At the HSE06 + spin-orbit coupling level, electrons in SrZn(CN2)2 (Cmcm) shows a Seebeck coefficient (1e+18 cm⁻³ doping, 900 K) of -646 uV/K, a Seebeck coefficient (1e+19 cm⁻³ doping, 900 K) of -448 uV/K, a Seebeck coefficient (1e+20 cm⁻³ doping, 900 K) of -253 uV/K and a Seebeck coefficient (1e+21 cm⁻³ doping, 900 K) of -92 uV/K.

At the r²SCAN + spin-orbit coupling level, electrons in monoclinic F<sub>7</sub>LaSn (No. 14) shows a Seebeck coefficient (1e+18 cm⁻³ doping, 900 K) of -622 uV/K, a Seebeck coefficient (1e+19 cm⁻³ doping, 900 K) of -424 uV/K, a Seebeck coefficient (1e+20 cm⁻³ doping, 900 K) of -230 uV/K and a Seebeck coefficient (1e+21 cm⁻³ doping, 900 K) of -55 uV/K.

According to HSE06 + spin-orbit coupling, holes in orthorhombic AgRb<sub>2</sub>S<sub>4</sub>V (No. 70) has a Seebeck coefficient (1e+18 cm⁻³ doping, 900 K) of 763 uV/K, a Seebeck coefficient (1e+19 cm⁻³ doping, 900 K) of 564 uV/K, a Seebeck coefficient (1e+20 cm⁻³ doping, 900 K) of 367 uV/K and a Seebeck coefficient (1e+21 cm⁻³ doping, 900 K) of 179 uV/K.

According to r²SCAN + spin-orbit coupling, electrons in monoclinic lithium indium diphosphate (No. 4) has a Seebeck coefficient (1e+18 cm⁻³ doping, 900 K) of -560 uV/K, a Seebeck coefficient (1e+19 cm⁻³ doping, 900 K) of -363 uV/K and a Seebeck coefficient (1e+20 cm⁻³ doping, 900 K) of -178 uV/K.

At the r²SCAN + spin-orbit coupling level, holes in tetragonal AsBaFMg (No. 129) shows a Seebeck coefficient (1e+18 cm⁻³ doping, 900 K) of 722 uV/K, a Seebeck coefficient (1e+19 cm⁻³ doping, 900 K) of 524 uV/K, a Seebeck coefficient (1e+20 cm⁻³ doping, 900 K) of 329 uV/K and a Seebeck coefficient (1e+21 cm⁻³ doping, 900 K) of 153 uV/K.

According to HSE06 + spin-orbit coupling, electrons in trigonal F<sub>2</sub>O<sub>6</sub>P<sub>2</sub>Te (No. 147) (remark: The electrons are so heavy that they may hop rather than move in bands, which the calculation assumes) has a Seebeck coefficient (1e+18 cm⁻³ doping, 900 K) of -793 uV/K, a Seebeck coefficient (1e+19 cm⁻³ doping, 900 K) of -594 uV/K, a Seebeck coefficient (1e+20 cm⁻³ doping, 900 K) of -396 uV/K and a Seebeck coefficient (1e+21 cm⁻³ doping, 900 K) of -194 uV/K.

According to r²SCAN + spin-orbit coupling, holes in orthorhombic CuLaSSrTe<sub>2</sub> (No. 63) (remark: The undoped crystal's own electrons and holes change the coefficient by 10 μV/K or more up to 10¹⁸ per cm³ at 900 K, and the second set's often at heavier doping and lower temperature too. Those values hang on the gap, and on giving electrons and holes the same relaxation time. r2SCAN usually makes a gap too narrow. HSE06 gives these bands a gap of 1.07 eV) has a Seebeck coefficient (1e+18 cm⁻³ doping, 900 K) of 393 uV/K, a Seebeck coefficient (1e+19 cm⁻³ doping, 900 K) of 466 uV/K, a Seebeck coefficient (1e+20 cm⁻³ doping, 900 K) of 280 uV/K and a Seebeck coefficient (1e+21 cm⁻³ doping, 900 K) of 125 uV/K.

According to HSE06 + spin-orbit coupling, holes in rhombohedral AsSbSnZn (No. 160) has a Seebeck coefficient (1e+18 cm⁻³ doping, 900 K) of -71 uV/K, a Seebeck coefficient (1e+19 cm⁻³ doping, 900 K) of 91 uV/K and a Seebeck coefficient (1e+20 cm⁻³ doping, 900 K) of 175 uV/K.

At the r²SCAN + spin-orbit coupling level, holes in trigonal Ca<sub>2</sub>SrTe<sub>3</sub> (No. 164) shows a Seebeck coefficient (1e+18 cm⁻³ doping, 900 K) of 598 uV/K, a Seebeck coefficient (1e+19 cm⁻³ doping, 900 K) of 400 uV/K and a Seebeck coefficient (1e+20 cm⁻³ doping, 900 K) of 210 uV/K.

According to HSE06 + spin-orbit coupling, holes in orthorhombic BiO<sub>3</sub>Y (No. 62) has a Seebeck coefficient (1e+18 cm⁻³ doping, 900 K) of 705 uV/K, a Seebeck coefficient (1e+19 cm⁻³ doping, 900 K) of 507 uV/K, a Seebeck coefficient (1e+20 cm⁻³ doping, 900 K) of 312 uV/K and a Seebeck coefficient (1e+21 cm⁻³ doping, 900 K) of 140 uV/K.

According to HSE06 + spin-orbit coupling, electrons in tetragonal GeIn<sub>2</sub>Te<sub>4</sub> (No. 82) has a Seebeck coefficient (1e+18 cm⁻³ doping, 900 K) of -454 uV/K, a Seebeck coefficient (1e+19 cm⁻³ doping, 900 K) of -523 uV/K, a Seebeck coefficient (1e+20 cm⁻³ doping, 900 K) of -332 uV/K and a Seebeck coefficient (1e+21 cm⁻³ doping, 900 K) of -150 uV/K.

At the r²SCAN + spin-orbit coupling level, holes in monoclinic Ba<sub>6</sub>OS<sub>2</sub>Se<sub>3</sub> (No. 12) shows a Seebeck coefficient (1e+18 cm⁻³ doping, 900 K) of 749 uV/K, a Seebeck coefficient (1e+19 cm⁻³ doping, 900 K) of 551 uV/K, a Seebeck coefficient (1e+20 cm⁻³ doping, 900 K) of 356 uV/K and a Seebeck coefficient (1e+21 cm⁻³ doping, 900 K) of 178 uV/K.